| crystal | symmetry | theory | vibrational entropy (50 K) [J/(mol K)] | vibrational entropy (100 K) [J/(mol K)] | vibrational entropy (200 K) [J/(mol K)] | vibrational entropy (298 K) [J/(mol K)] | vibrational entropy (600 K) [J/(mol K)] | vibrational entropy (1000 K) [J/(mol K)] |
|---|---|---|---|---|---|---|---|---|
| VW4Se10 | R3m | r2SCAN+rVV10 | 39 | 138 | 324 | 458 | 708 | 897 |
| TaRuP | Pnma | r²SCAN | 6.3 | 24.3 | 58.2 | 83.4 | 132.6 | 170.1 |